Calculated properties

crystal, space group, method, volume [Å³/atom]
NiCu2Al3, Cmmm, MACE-MPA-0 (machine-learned potential), 13
CaZn4Ge2, "P2/m, monoclinic", DFT (r2SCAN), 18
Ti5CuNi2, "I4/mmm, tetragonal", MACE-MPA-0 (machine-learned potential), 14
SmPd2Si, Pnma, DFT (r2SCAN), 18
BaNiRu2O8, "C2/m, monoclinic", r2SCAN+U, 15
Sc11Co4Ga9, "Cmmm, orthorhombic", DFT (r2SCAN), 17
Mn5Rh, Amm2, SevenNet-0 (machine-learned potential), 12
PtAu3, "Pmm2, orthorhombic", DFT (PBEsol), 16